Simulation summary

rhombohedral TaNbC2 (space group #166) / r2SCAN+D3(BJ) / cell volume V (hexagonal axes): 132.9 Å³ / number of formula units Z: 3
orthorhombic WVGe2 (space group #25) / TPSS / volume of the unit cell: 59.54 Å³ / number of atoms in the cell: 4 / volume per atom: 14.88 Å³